At the MACE-MPA-0 (machine-learned potential) level, KNa2AsO4 in I-42m shows a volume of the unit cell (16 atoms) of 254.3 Å³.